Simulation summary

| Crystal | Space group | Case | Theory | Remark | Result |
|---|---|---|---|---|---|
| trigonal C4 Cr1 Si1 Ti2 | P3m1, No. 156 | with the lattice vectors of Ti2SiMoC4 | PBEsol+DMFT | - | largest long-lived d-shell local moment in the paramagnetic state 1.308 μB; max. d-shell μ<sub>inst</sub> 2.211 μB |
| AlCo<sub>2</sub>O<sub>4</sub> | Imma | - | r2SCAN+U | - | energy offset ΔE to the next same-spin valence band 0.01 eV |
| SnPdSc | P-62m | - | r²SCAN | - | reflectance at 450 nm 48 %; reflectance at 550 nm 52 %; reflectance at 633 nm 50 %; reflectance at 650 nm 51 % |
| metanatrolite (Al<sub>2</sub>Na<sub>2</sub>Si<sub>3</sub>O<sub>10</sub>) | C2 | - | r²SCAN | - | refractive index with the optical electric field at polar angle 39° from the z-axis and azimuthal angle 180° from the x-axis 1.543; refractive index with the optical electric field at polar angle 51° from the z-axis and azimuthal angle 0° from the x-axis 1.545; index of refraction for b-polarized light 1.553 |
| TlSCN | Pbcm | - | r²SCAN | - | average Tl Bader charge 0.75 e; average C Bader charge 0.51 e; average N Bader charge -1.41 e; average S Bader charge 0.14 e |
| C<sub>14</sub>H<sub>6</sub>N<sub>4</sub>O<sub>7</sub> | P2<sub>1</sub> | - | r2SCAN+rVV10 shifted to the HSE06 gap | - | index of refraction at 35° to the a-axis for a wavelength of 589 nm 1.79; refractive index for 589 nm light polarised parallel to the b-axis 2.04; refractive index at 589 nm at 44° to the c axis 2.26 |
| In<sub>2</sub>Zn<sub>3</sub>BaO<sub>7</sub> | P6<sub>3</sub>mc | - | HSE06 | - | calculated band gap E<sub>g</sub> 2.7 eV |
| Tb6FeBi2 | P-62m | - | r2SCAN+rVV10 | - | total moment (4f moments not included) 0.00 μB per formula unit |
| ZnCa<sub>3</sub>Sr | Cm | - | r²SCAN | - | C46 0.1 GPa |
| film of orthorhombic Pd<sub>3</sub>Te<sub>2</sub>(010) on rock-salt potassium fluoride (100) | - | - | r2SCAN+rVV10 | - | shortest nearest-neighbour distance across the interface 2.49 angstrom; interface dipole 1.62 eV |
| ordered Hg<sub>0.5</sub>Cd<sub>0.5</sub>S | Pna2<sub>1</sub> | point defect V<sub>Hg</sub>, under the most favorable growth conditions for the defect | r2SCAN+rVV10 with HSE06 band edges | further charges may be stable | formation energy with the Fermi level at midgap 2.01 eV |
| film of cubic SrHg(110) on orthorhombic AlGaN<sub>2</sub>(100) [wurtzite (11-20)] | - | - | r2SCAN+rVV10 | - | shortest nearest-neighbour distance across the interface 2.52 angstrom; interface dipole -1.25 eV |
| Np<sub>2</sub>Ac<sub>5</sub>S<sub>12</sub> | C2/m | - | r2SCAN+rVV10 | - | maximum spin moment within an atomic sphere 2.64 μB |
| Ca<sub>2</sub>Al<sub>2</sub>O<sub>5</sub> (dicalcium aluminate) | Ima2 | - | HSE06 | - | calculated band gap E<sub>g</sub> 5.3 eV |
| WMg<sub>2</sub>N<sub>3</sub> | C2/c | - | r²SCAN | - | cell volume per atom 12 A^3/atom |
| Ta<sub>3</sub>CSb | Cmcm | - | r²SCAN | metallic, and in good metals electrons carry most of the heat | ratio of bulk modulus to shear modulus 2.36; longitudinal elastic wave velocity (v<sub>l</sub>) 4.52 km/s; transverse speed of sound 2.35 km/s; mean sound velocity v<sub>m</sub> 2.63 km/s; Debye temperature 310 K; theoretical minimum κ<sub>L</sub> 0.80 W m⁻¹ K⁻¹ |
| TiCuZn | P4/nmm | - | r²SCAN | - | size of the Cu NMR quadrupolar coupling C<sub>Q</sub> 9.27 MHz; highest Cu NQR frequency 4.63 MHz; main component V<sub>zz</sub> of the EFG tensor at Zn -1.32 ×10²¹ V/m²; electric field gradient asymmetry η at the zinc nucleus 0.00; size of the Zn NMR quadrupolar coupling C<sub>Q</sub> 3.89 MHz; highest Zn NQR frequency 1.17 MHz |
| La2Pd3ZnSi4 | P-4m2 | - | r²SCAN | - | average La Bader charge 1.57 e; average Pd Bader charge -1.09 e; average Zn Bader charge 0.07 e; average Si Bader charge 0.01 e |
| PON | Cc | electrons | HSE06 + spin-orbit coupling | - | Seebeck coefficient α for a doping density of 1e+18/cm³ at 600 K -595 μV K⁻¹; Seebeck coefficient α for a doping density of 1e+19/cm³ at 600 K -398 μV K⁻¹; Seebeck coefficient α for a doping density of 1e+20/cm³ at 600 K -209 μV K⁻¹; Seebeck coefficient α for a doping density of 1e+21/cm³ at 600 K -76 μV K⁻¹ |
| Zn<sub>4</sub>CaSeTe<sub>4</sub> | Imm2 | - | PET-MAD-S 1.6+D3(BJ) (machine-learned potential) | - | cell volume per atom 29 A^3/atom |
| In<sub>x</sub>Al<sub>1−x</sub>P (x = 0.625)/Al<sub>x</sub>Ga<sub>1−x</sub>As (x = 0.1875) heterojunction, (001) orientation, at the in-plane lattice constant of GaAs | - | - | HSE06 + spin-orbit coupling | - | barrier height for electrons going from In<sub>0.625</sub>Al<sub>0.375</sub>P to Al<sub>0.1875</sub>Ga<sub>0.8125</sub>As -0.145 eV; barrier height for holes going from In<sub>0.625</sub>Al<sub>0.375</sub>P to Al<sub>0.1875</sub>Ga<sub>0.8125</sub>As -0.506 eV; calculated band gap E<sub>g</sub> of In<sub>0.625</sub>Al<sub>0.375</sub>P 2.185 eV; calculated band gap E<sub>g</sub> of Al<sub>0.1875</sub>Ga<sub>0.8125</sub>As 1.534 eV |
| Ca2NI | P63/mmc | +3% biaxial strain in the (10-10) plane | mBEEF | - | cell volume per atom 25 A^3/atom |
| Ga<sub>2</sub>Pt<sub>9</sub>V | P4/mmm | - | r²SCAN | - | bare plasma frequency ω<sub>pl</sub> 3.69 eV; Fermi-surface rms average of v<sub>F</sub> 3.36 ×10⁵ m/s; product of electrical resistivity ρ and carrier mean free path λ 13.2 ×10⁻¹⁶ Ω m²; ω<sub>p</sub>,min 3.23 eV; maximum Drude plasma frequency 3.90 eV; electrical resistivity times electron mean free path (ρ·λ) for transport along the best axis 11.9 ×10⁻¹⁶ Ω m² |
| (C<sub>2</sub>H<sub>10</sub>N<sub>2</sub>)Br<sub>2</sub> | C2/m | - | r2SCAN+rVV10 | - | ratio of bulk modulus to shear modulus 2.23; longitudinal elastic wave velocity (v<sub>l</sub>) 3.72 km/s; transverse speed of sound 1.97 km/s; mean sound velocity v<sub>m</sub> 2.20 km/s; Debye temperature 300 K; theoretical minimum κ<sub>L</sub> 0.89 W m⁻¹ K⁻¹ |
| Mo<sub>2</sub>Ti<sub>2</sub>C<sub>3</sub> | C2/m | - | r²SCAN | - | unscreened intraband plasma energy 4.04 eV; lowest bare plasma energy over all polarisations 3.15 eV; lowest plasmon excitation energy 23.83 eV; fraction of incident sunlight absorbed by an opaque specimen 46 %; light transmittance τ<sub>v</sub> of a 10 nm layer 21 %; spectral extent of optical hyperbolicity 0.00 eV |
| La2Cu2O2TeS | P4mm | - | r2SCAN shifted to the HSE06 gap | - | calculated optical absorption onset relative to E<sub>g</sub> 0.14 eV; direct absorption onset at α = 10 μm⁻¹ 3.25 eV; direct optical absorption coefficient α at λ = 589 nm 0.00 per μm; ideal solar cell efficiency for a 0.5 μm thick absorber with direct absorption only 12.7 % |
| NpNa<sub>2</sub>K<sub>2</sub>S<sub>4</sub> | C2/m | - | r2SCAN+rVV10 | - | occupied S 3p band center relative to the valence band maximum -1.53 eV |
| Ba2LaTaO6 | R-3 | electrons | r2SCAN + spin-orbit coupling | - | peak τ-scaled power factor σS²/τ at 300 K 30 ×10¹⁰ W/(m K² s); peak τ-scaled power factor σS²/τ at 600 K 60 ×10¹⁰ W/(m K² s); peak τ-scaled power factor σS²/τ at 900 K 84 ×10¹⁰ W/(m K² s) |
| CrN | P-6m2 | - | r²SCAN | has imaginary modes | min. phonon freq. (imag. as negative) -168 cm⁻¹; highest lattice vibrational frequency 639 cm⁻¹ |
| Ni<sub>2</sub>Ti | Cmcm | -1% uniaxial strain parallel to [010] | LDA | - | calculated band gap E<sub>g</sub> 0.0 eV |
| CuGdO<sub>2</sub> | R-3m | - | Meep, on r2SCAN+U with the gap of HSE06 | - | extinction ratio of the wire-grid polarizer at 365 nm 0.1 dB; wire-grid pass-axis transmission (365 nm) 96 % |
| ZrPt12In3 | P4/mmm | - | r²SCAN | - | ε′(633 nm) 6.4; imaginary permittivity ε″ at 633 nm 39 |